DFT results

We ran r²SCAN+U on Na5Cr(PO4)2F2 in P-3 and found that its mean spins with what they induce (Cr) is 3 μB.

We ran r²SCAN+U+rVV10 on RbZnCrCl6 in P312 and found that its mean spins with what they induce (Cr) is 3 μB.

When Mn2Ti3O8 in C2/m is calculated with r²SCAN+U, the mean spins with what they induce (Mn) is 5 μB.

When Ag2PdRuF8 in P-1 is calculated with r2SCAN, the mean spins with what they induce (Ru) is 2 μB.

We ran r2SCAN on V3Zn4 in P6_3/m (remark: The state that began with all its spins parallel has moments of quite other sizes, and lies 44 meV per spin above this order in r2SCAN, which is far less than in the model. So its spins don't follow the model, and none of these values can be relied on) and found that its mean spins with what they induce (V) is 1.54 μB.

When LaFeC in Fmmm is calculated with r2SCAN (remark: The state that began with all its spins parallel has moments of quite other sizes, and lies 16 meV per spin above this order in r2SCAN+rVV10, which is far less than in the model. So its spins don't follow the model, and none of these values can be relied on), the mean spins with what they induce (Fe) is 0.90 μB.

When K2OsBr6 in I4/mmm is calculated with r²SCAN+rVV10, the mean spins with what they induce (Os) is 2 μB.

When C14H16CoN6O4S2 in P-1 is calculated with r²SCAN+rVV10, the mean spins with what they induce (Co) is 3 μB.

When Ba2CoSbO6 in I4/mmm is calculated with r2SCAN, the mean spins with what they induce (Co) is 3.9 μB.

When Sr2CoN2 in I4/mmm is calculated with r2SCAN, the mean spins with what they induce (Co) is 3 μB.

We ran r2SCAN on Cd2RhF8 in C2/m and found that its mean spins with what they induce (Rh) is 1 μB.

When MnN2Cl2 in C2/m is calculated with r²SCAN+rVV10, the mean spins with what they induce (Mn) is 5 μB.

We ran r2SCAN on CsOsWO6 in Imma and found that its mean spins with what they induce (Os) is 2.6 μB.

We ran r²SCAN+U+rVV10 on FePdBr4 in I-4 and found that its mean spins with what they induce (Fe) is 4 μB.

We ran r2SCAN on CuMn2O6 in P-31m and found that its mean spins with what they induce (Mn) is 1.49 μB.

When ZnMnWO6 in P4_2nm is calculated with r²SCAN+U, the mean spins with what they induce (Mn) is 3 μB.

When RbPbCoCl5 in C2/c is calculated with r²SCAN+U+rVV10, the mean spins with what they induce (Co) is 3 μB.

We ran r²SCAN+U on Ca3MnO4 in Pmmm and found that its mean spins with what they induce (Mn) is 5 μB.

We ran r2SCAN on AgMg(SeO3)2 in C2/m and found that its mean spins with what they induce (Ag) is 1 μB.

We ran r2SCAN on PaVSiO6 in P312 and found that its mean spins with what they induce (V) is 2 μB.

We ran r²SCAN+U+rVV10 on MnBr2 in P-3m1 and found that its mean spins with what they induce (Mn) is 5 μB.

We ran r²SCAN+U on Y3MoO7 in C222_1 and found that its mean spins with what they induce (Mo) is 1 μB.

We ran r²SCAN+U on Na2CdCoO4 in I-4 and found that its mean spins with what they induce (Co) is 3 μB.

We ran r²SCAN+U on BiFeO(AsO4) in P-1 and found that its mean spins with what they induce (Fe) is 4 μB.